Computed values

According to LDA, tetragonal NbGeAs [#107] has a unit cell volume (Z = 2) of 95.72 Å³ and a volume per atom of 15.95 Å³. At the BEEF-vdW level, monoclinic Ga₂FeS₄ [#12] shows a unit-cell volume (14 atoms) of 278.2 Å³ and a volume per atom of 19.87 Å³. According to GGA-PBEsol, orthorhombic Sb₂S₂Se [#58] has a conventional cell volume (Z = 2) of 263.2 Å³. At the AM05 level, TiSi3O8 [P-4] shows a volume of the conventional unit cell (12 atoms) of 213.8 Å³. According to r²SCAN, orthorhombic AlNi [#62] has a volume of the unit cell of 95.12 Å³ and a number of atoms in the cell of 8. At the r²SCAN+SOC level, monoclinic In₃Na₂Cl₅ [#12] shows a volume of the conventional unit cell (20 atoms) of 553.3 Å³. At the r²SCAN level, Mn4Fe5 [I4/mmm] shows a unit cell volume of 226.3 Å³ and a number of atoms in the cell of 18. At the rSCAN level, CoZnAl [F-43m] shows a cell volume V of 174.4 Å³ and a number of atoms in the cell of 12.